Computed values

- Y2Pd9Cu (P4/mmm): r2SCAN bulk resistivity times mean free path along the axis where the product is largest 16.6 ×10⁻¹⁶ Ω m², current spin polarization 4 %
- Pr5Ga3 (P4/ncc): r2SCAN bulk resistivity times mean free path along the axis where the product is largest 55.8 ×10⁻¹⁶ Ω m², current spin polarization 13 %
- Sr3In3Sn2 (Cmcm): r2SCAN bulk resistivity times mean free path along the axis where the product is largest 97.1 ×10⁻¹⁶ Ω m²
- CaIn4Bi2 (P21/c): r2SCAN+rVV10 bulk resistivity times mean free path along the axis where the product is largest 39.7 ×10⁻¹⁶ Ω m²
- Eu2Mn5Al12 (R-3m): r2SCAN bulk resistivity times mean free path along the axis where the product is largest 35.7 ×10⁻¹⁶ Ω m², current spin polarization 19 %
- Ni5RuAl6 (Cmmm): r2SCAN bulk resistivity times mean free path along the axis where the product is largest 12.0 ×10⁻¹⁶ Ω m²
- BaY4S6 (Cmcm): r2SCAN bulk resistivity times mean free path along the axis where the product is largest 217 ×10⁻¹⁶ Ω m²
- MnPdAl2 (P4/mmm): r2SCAN bulk resistivity times mean free path along the axis where the product is largest 10.7 ×10⁻¹⁶ Ω m², current spin polarization 40 %
- MgAu6Zn8 (R-3): r2SCAN bulk resistivity times mean free path along the axis where the product is largest 12.4 ×10⁻¹⁶ Ω m²
- Pt9InAl2 (P4/mmm): r2SCAN bulk resistivity times mean free path along the axis where the product is largest 16.7 ×10⁻¹⁶ Ω m²
- LaY2Cu3 (P4/mmm): r2SCAN bulk resistivity times mean free path along the axis where the product is largest 15.9 ×10⁻¹⁶ Ω m²
- Sc2Pt9Sb (P4/mmm): r2SCAN bulk resistivity times mean free path along the axis where the product is largest 24.7 ×10⁻¹⁶ Ω m²
- Ag6MoF12 (R-3): r2SCAN bulk resistivity times mean free path along the axis where the product is largest 150 ×10⁻¹⁶ Ω m², current spin polarization 99 %
- HfAg9 (C2/m): r2SCAN bulk resistivity times mean free path along the axis where the product is largest 19.5 ×10⁻¹⁶ Ω m²
- Ti3Fe2 (P4/mmm): r2SCAN bulk resistivity times mean free path along the axis where the product is largest 33.5 ×10⁻¹⁶ Ω m²
- TiNb2Sn (P4/mmm): r2SCAN bulk resistivity times mean free path along the axis where the product is largest 13.1 ×10⁻¹⁶ Ω m²
- hexagonal ZrP (P63/mmc): r2SCAN bulk resistivity times mean free path along the axis where the product is largest 35.6 ×10⁻¹⁶ Ω m²
- ScMgSb (P4/nmm): r2SCAN bulk resistivity times mean free path along the axis where the product is largest 43.5 ×10⁻¹⁶ Ω m², current spin polarization 4 %
- CrMn2As4 (C2/m): r2SCAN bulk resistivity times mean free path along the axis where the product is largest 27.4 ×10⁻¹⁶ Ω m², current spin polarization 43 %
- ZrMnNiSi2 (I-4m2): r2SCAN bulk resistivity times mean free path along the axis where the product is largest 33.3 ×10⁻¹⁶ Ω m²
- Sr2MnCrO6 (P4/mmm): r2SCAN+U bulk resistivity times mean free path along the axis where the product is largest 62.3 ×10⁻¹⁶ Ω m², current spin polarization -100 %
- ScMg2 (I4/mmm): r2SCAN bulk resistivity times mean free path along the axis where the product is largest 14.4 ×10⁻¹⁶ Ω m²
- Sc6PtP2Se3 (C2/m): r2SCAN bulk resistivity times mean free path along the axis where the product is largest 32.4 ×10⁻¹⁶ Ω m²
- Y2Pd3Ga5 (Cmc21): r2SCAN bulk resistivity times mean free path along the axis where the product is largest 50.1 ×10⁻¹⁶ Ω m²
- Hf2FeNi (P4/mmm): r2SCAN bulk resistivity times mean free path along the axis where the product is largest 10.9 ×10⁻¹⁶ Ω m², current spin polarization 39 %
- Mg5PdAg6 (Immm): r2SCAN bulk resistivity times mean free path along the axis where the product is largest 13.3 ×10⁻¹⁶ Ω m²
- ScNbGa (P4/nmm): r2SCAN bulk resistivity times mean free path along the axis where the product is largest 138 ×10⁻¹⁶ Ω m²
- RaMgGe (P4/nmm): r2SCAN bulk resistivity times mean free path along the axis where the product is largest 306 ×10⁻¹⁶ Ω m²
- VCo2Pt3 (Cmmm): r2SCAN bulk resistivity times mean free path along the axis where the product is largest 12.5 ×10⁻¹⁶ Ω m², current spin polarization 23 %
- ScRh3P2 (C2/m): r2SCAN bulk resistivity times mean free path along the axis where the product is largest 107 ×10⁻¹⁶ Ω m²
- Fe14IrGe (Cmmm): r2SCAN bulk resistivity times mean free path along the axis where the product is largest 17.0 ×10⁻¹⁶ Ω m², current spin polarization 59 %
- YMg5Ag2 (Immm): r2SCAN bulk resistivity times mean free path along the axis where the product is largest 14.3 ×10⁻¹⁶ Ω m²